{"formula": "cubic CaGeO3 perovskite", "sg": "Pm-3m", "xc": "r2SCAN", "unit-cell volume (Z = 1) [Å³]": 52.00, "volume per atom [Å³]": 10.40}
{"formula": "Ba5Tl2In3Pb", "sg": "P-6m2", "xc": "r2SCAN", "unit-cell volume [Å³]": 403.7, "number of atoms in the cell": 11, "volume per atom [Å³]": 36.70}
{"formula": "MgSiO3", "sg": "C2/m", "xc": "rigid-ion Morse (force field)", "unit-cell volume [Å³]": 189.9, "number of atoms in the cell": 20, "volume per atom [Å³]": 9.497}
{"formula": "Magnéli phase V5O9", "sg": "P-1", "xc": "vdW-DF2", "unit-cell volume [Å³]": 299.0, "number of formula units Z": 2}